Computed values

crystal & space group & method & remark & result \\
\hline
CrHf7N4 & Pm & DFT (PBEsol) & - & conventional cell volume 171.5 Å³; number of atoms in the cell 12 \\
tetragonal Sc-Co-Ir-Sn compound Sc6CoIr3Sn2 & I4mm, #107 & HSE06 hybrid DFT & doubtful & unit cell volume 449.1 Å³; number of formula units Z 2 \\